[r²SCAN] Li4Pd3PtO8 [#12]: nearest-neighbour Pd–O distance = 2.02 Å, nearest-neighbour Pt–O distance = 2.02 Å, nearest-neighbour Li–O distance = 2.07 Å
[HSE] NbSn4S8Se2 [#156] (remark: doubtful: it includes the strain energy of another functional's geometry): ΔE_f = -0.5 eV/atom
[r²SCAN] CdPtSbO6 [#163]: magnetic polarization J = 0.10 T, spin polarization of the density of states at the Fermi level = -91 %
[r²SCAN+rVV10] ZnAl2Te2Se2 [#5], at 600 K: cubic-to-harmonic force ratio in percent at classical thermal displacements = 26, four-phonon share of heat-carrying phonon scattering in per cent = 15, 100 × κ_C/(κ_P + κ_C) = 3
[r²SCAN+rVV10] CsBr3 [#62]: electron DOS effective mass = 10 mₑ, N_C (300 K) = 8.1e+20 cm⁻³, gap to the next-higher conduction band = 0.00 eV, hole effective mass m_h* = 3.2 mₑ, hole DOS mass m_dh = 6.1 mₑ, effective density of states in the valence band at room temperature = 3.8e+20 cm⁻³
[r²SCAN] MgIr3Al2 [#123]: incompressibility = 211 GPa
[r²SCAN with HSE06 band edges] Ca6HfO8 [#225], lithium-on-calcium substitution, in the growth that favours it most (remark: further charges may be stable): formation energy for E_F in the middle of the band gap = -0.02 eV
[r²SCAN] MgAlCrS4 [#74]: logarithmic volume derivative of the magnetic moment = 0.36, B = 90.9 GPa